Calculated properties

r2SCAN+rVV10 gives P4/mmm FePt(001) on Fd-3m ZnAl2O4(110), fit 2 a shortest nearest-neighbour distance across the interface of 2.05 Å and an interface dipole (ID) of 0.252 eV.